First-principles data

Ga₂Al₂NAs₃ (Pmm2); GFN1-xTB (tight binding); unit cell volume 157.1 Å³; number of formula units Z 1
AuMgF₅ (P1̄); r2SCAN meta-GGA; cell volume V (7 atoms) 95.48 Å³